DFT results

We ran r²SCAN on the lanthanum thorium antimonide La<sub>3</sub>ThSb<sub>2</sub> [#115] and found that its total spin moment is 1.25 μB per formula unit. When Ag<sub>2</sub>HgSiTe<sub>2</sub>Se<sub>2</sub> [#5] is calculated with HSEsol, the total spin moment is 0.00 μB per formula unit. When GaGe2Bi [I-42d] is calculated with r2SCAN+rVV10, the total spin moment is 0.00 μB per formula unit. When intermetallic OsPt<sub>4</sub>Ni<sub>3</sub> [#139] is calculated with WC (remark: another spin order may be lower), the total spin moment is 1.88 μB per formula unit. We ran GGA-PBE on SrCaF4 [I41/amd] and found that its total spin moment is 0.00 μB per formula unit. We ran r²SCAN on Cr<sub>2</sub>FeCo<sub>3</sub>Ga<sub>2</sub>C<sub>2</sub> [#69] (remark: another spin order may be lower) and found that its total spin moment is 7.97 μB per formula unit. We ran vdW-DF3-opt2 on Bi<sub>2</sub>Sb<sub>2</sub>S<sub>3</sub> [#166] and found that its total spin moment is 0.00 μB per formula unit. We ran r²SCAN on the rubidium actinium vanadium oxide Rb<sub>3</sub>AcV<sub>2</sub>O<sub>8</sub> [#164] and found that its total spin moment is 0.00 μB per formula unit. We ran r²SCAN on the magnesium platinum molybdenum oxide MgPtMoO<sub>6</sub> [#182] and found that its total spin moment is 0.00 μB per formula unit. When L12 PdNi3 [Pm-3m] is calculated with AM05, the total spin moment is 2.42 μB per formula unit. We ran r²SCAN on the cerium iridium boride CeIr<sub>3</sub>B [#221] and found that its total spin moment is 0.23 μB per formula unit. We ran GGA-PBE on intermetallic TmLa [#187] (remark: another spin order may be lower) and found that its total spin moment is 1.12 μB per formula unit. When Cu3ZnInSnO6 [C2] is calculated with HSE, the total spin moment is 0.00 μB per formula unit. We ran r²SCAN on the lithium lead silicide Li<sub>7</sub>PbSi<sub>2</sub> [#65] and found that its total spin moment is 0.00 μB per formula unit. We ran r2SCAN+U on Ba<sub>2</sub>EuNiTa<sub>2</sub>O<sub>9</sub> [#139] (remark: the magnetic order is undecided) and found that its total spin moment is 0.00 μB per formula unit. When Th6Mn23-type Zr<sub>6</sub>Fe<sub>23</sub> [#225] is calculated with r²SCAN, the total spin moment is 50.45 μB per formula unit. We ran r²SCAN on the lithium vanadium molybdenum nitride Li<sub>2</sub>VMo<sub>3</sub>N<sub>6</sub> [#193] and found that its total spin moment is 1.03 μB per formula unit. We ran GGA-PBEsol on CoPdNi4 [P4mm] (remark: another spin order may be lower) and found that its total spin moment is 4.60 μB per formula unit. When Ir2NiO6 [P42/mnm] is calculated with HSE, the total spin moment is 2.02 μB per formula unit. We ran GGA-PBEsol on ZrTiMn2Co2 [C2221] (remark: another spin order may be lower) and found that its total spin moment is 3.08 μB per formula unit. When the zirconium cobalt arsenide Zr<sub>2</sub>CoAs<sub>2</sub> [#194] is calculated with r²SCAN (remark: other calculations of this phase find no net moment), the total spin moment is 0.88 μB per formula unit. When the magnesium zirconium hydride MgZr<sub>2</sub>H<sub>6</sub> [#164] is calculated with GGA-PBEsol, the total spin moment is 0.00 μB per formula unit. We ran GGA-PBEsol on the sodium copper selenide Na<sub>3</sub>Cu<sub>4</sub>Se<sub>4</sub> [#10] and found that its total spin moment is 0.00 μB per formula unit. We ran r²SCAN on the barium silver iridium fluoride BaAg<sub>2</sub>IrF<sub>8</sub> [#10] (remark: other calculations of this phase find no net moment) and found that its total spin moment is 1.00 μB per formula unit.